DFT results

[DFT (r2SCAN)] niobium subnitride (Nb2N) (Pnnm, orthorhombic): elastic tensor component C44 = 137 GPa, elastic tensor component C55 = 126 GPa, elastic tensor component C66 = 151 GPa
[DFT (r2SCAN)] ZrSnO4 (C2/c, monoclinic): theoretical density = 6.591 g/cm3, mean nearest-neighbour (NN) spacing = 2.033 angstrom, unit cell dimension a = 6.858 angstrom, unit-cell parameter b = 10.61 angstrom, lattice constant c = 5.069 angstrom, cell angle beta (conventional cell) = 131.6 °
[r2SCAN+rVV10] Ba3Ag4Bi4 (001) surface (Immm, orthorhombic), half a layer of BaBi2 termination above Ba: γ_surf = 0.8 J/m²
[r2SCAN + spin-orbit coupling] CrPt2Zn (I4/mmm): magnetic anisotropy constant K = -3.82 MJ/m³, magnetocrystalline anisotropy energy = -1.4 meV per magnetic atom
[hybrid DFT (HSE06)] zircon-type hafnium(IV) silicate, La_Hf–Y_Hf pair (remark: a lower state of La_Hf–Y_Hf(+1) may be missing): E_bind (EF at the VBM, > 0 is attractive) = 0.12 eV
[DFT (r2SCAN)] BaPdSn (001) surface (P21/c, monoclinic), Pd termination above BaSn: γ_surf = 0.8 J/m²
[DFT (r2SCAN)] hexagonal Ba3YIr2O9: magnitude of the Ir spin magnetic moment with spin-orbit coupling = 0.13 μ_B, net spin magnetic moment including spin–orbit interaction = 0.71 μB per formula unit
[hybrid DFT (HSE06)] BiRuSe (P21/c, monoclinic): calculated band gap = 0.9 eV